Simulation summary

| Crystal | Symmetry | System | Theory | Remark | Result |
|---|---|---|---|---|---|
| Te-for-Ge/Si substitution at the CoSi2(001)/Si0.5Ge0.5(001) heterointerface | - | 1.62×10¹⁴ per cm² | r²SCAN | the contact is strongly strained; a lone dopant may differ; an idealized interface; this method failed its lab check | energy relative to the main interface site (in place of Si, in the first atomic layer of CoSi2) 0.00 eV; energy relative to the main interface site (in place of Si, in the second atomic layer of CoSi2) 0.37 eV; energy relative to the main interface site (in place of Si, in the interior of CoSi2) 0.94 eV |
| Sr8Sb5I | I-4 | - | r²SCAN+rVV10 | - | elastic constant (C16) 1.5 GPa |